Computed values

crystal & space group & case & theory & result \\
\hline
rhombohedral BiAlO3 & R3c & electrons & HSE06 with spin–orbit coupling & maximum S²σ/τ at 300 K 8.1 ×10¹⁰ W/(m K² s); maximum S²σ/τ at 600 K 22 ×10¹⁰ W/(m K² s); maximum S²σ/τ at 900 K 39 ×10¹⁰ W/(m K² s) \\
HgZnTe2 & P-4m2 & holes & HSE06 with spin–orbit coupling & maximum S²σ/τ at 300 K 4.8 ×10¹⁰ W/(m K² s); maximum S²σ/τ at 600 K 15 ×10¹⁰ W/(m K² s); maximum S²σ/τ at 900 K 28 ×10¹⁰ W/(m K² s) \\
MgCdSi$_{2}$As$_{4}$ & I-4 & p-type conduction & r²SCAN with spin–orbit coupling & (PF/τ)_max (300 K, abs(S) ≥ 100 μV/K) 15 ×10¹⁰ W/(m K² s) \\
BaMo$_{3}$O$_{10}$ & P2$_{1}$/c & negative charge carriers (e⁻) & r²SCAN with spin–orbit coupling & maximum S²σ/τ at 300 K 11 ×10¹⁰ W/(m K² s); maximum S²σ/τ at 600 K 18 ×10¹⁰ W/(m K² s); maximum S²σ/τ at 900 K 20 ×10¹⁰ W/(m K² s) \\
CaSn(PO$_{4}$)$_{2}$ & C2/m & negative charge carriers (e⁻) & r²SCAN with spin–orbit coupling & maximum S²σ/τ at 300 K 3.4 ×10¹⁰ W/(m K² s); maximum S²σ/τ at 600 K 9.2 ×10¹⁰ W/(m K² s); maximum S²σ/τ at 900 K 17 ×10¹⁰ W/(m K² s) \\
Sr$_{2}$RuH$_{6}$ & Fm-3m & negative charge carriers (e⁻) & HSE06 with spin–orbit coupling & maximum S²σ/τ at 300 K 11 ×10¹⁰ W/(m K² s); maximum S²σ/τ at 600 K 30 ×10¹⁰ W/(m K² s); maximum S²σ/τ at 900 K 51 ×10¹⁰ W/(m K² s) \\
La2Cu2O2TeSe & P4mm & holes & HSE06 with spin–orbit coupling & maximum S²σ/τ at 300 K 4.4 ×10¹⁰ W/(m K² s); maximum S²σ/τ at 600 K 16 ×10¹⁰ W/(m K² s); maximum S²σ/τ at 900 K 31 ×10¹⁰ W/(m K² s) \\
Sr$_{2}$BN$_{2}$Cl & Pnma & p-type conduction & r²SCAN with spin–orbit coupling & maximum S²σ/τ at 300 K 12 ×10¹⁰ W/(m K² s) \\
BiTaO$_{4}$ & I4$_{1}$/a & p-type conduction & r²SCAN with spin–orbit coupling & maximum S²σ/τ at 300 K 19 ×10¹⁰ W/(m K² s); maximum S²σ/τ at 600 K 40 ×10¹⁰ W/(m K² s); maximum S²σ/τ at 900 K 57 ×10¹⁰ W/(m K² s) \\
Al$_{2}$GeO$_{4}$ & Ama2 & negative charge carriers (e⁻) & HSE06 with spin–orbit coupling & maximum S²σ/τ at 300 K 12 ×10¹⁰ W/(m K² s); maximum S²σ/τ at 600 K 29 ×10¹⁰ W/(m K² s); maximum S²σ/τ at 900 K 40 ×10¹⁰ W/(m K² s) \\
Rb2GeSe3 & C2/m & holes & r²SCAN with spin–orbit coupling & maximum S²σ/τ at 300 K 9.7 ×10¹⁰ W/(m K² s); maximum S²σ/τ at 600 K 13 ×10¹⁰ W/(m K² s); maximum S²σ/τ at 900 K 13 ×10¹⁰ W/(m K² s) \\
LaAuO & P4/nmm & negative charge carriers (e⁻) & HSE06 with spin–orbit coupling & maximum S²σ/τ at 300 K 18 ×10¹⁰ W/(m K² s); maximum S²σ/τ at 600 K 35 ×10¹⁰ W/(m K² s); maximum S²σ/τ at 900 K 47 ×10¹⁰ W/(m K² s) \\
BaCa$_{2}$Te$_{3}$ & P-3m1 & negative charge carriers (e⁻) & HSE06 with spin–orbit coupling & maximum S²σ/τ at 300 K 10 ×10¹⁰ W/(m K² s); maximum S²σ/τ at 600 K 27 ×10¹⁰ W/(m K² s); maximum S²σ/τ at 900 K 47 ×10¹⁰ W/(m K² s) \\
La$_{3}$(BO$_{3}$)S$_{3}$ & P-1 & p-type conduction & r²SCAN with spin–orbit coupling & maximum S²σ/τ at 300 K 5.0 ×10¹⁰ W/(m K² s); maximum S²σ/τ at 600 K 10 ×10¹⁰ W/(m K² s); maximum S²σ/τ at 900 K 15 ×10¹⁰ W/(m K² s) \\
YMgGa & P-62m & p-type conduction & HSE06 with spin–orbit coupling & maximum S²σ/τ at 300 K 2.6 ×10¹⁰ W/(m K² s); maximum S²σ/τ at 600 K 8.5 ×10¹⁰ W/(m K² s); maximum S²σ/τ at 900 K 11 ×10¹⁰ W/(m K² s) \\
chalcopyrite InGaP2 & I-42d & electrons & r²SCAN with spin–orbit coupling & (PF/τ)_max (300 K, abs(S) ≥ 100 μV/K) 14 ×10¹⁰ W/(m K² s) \\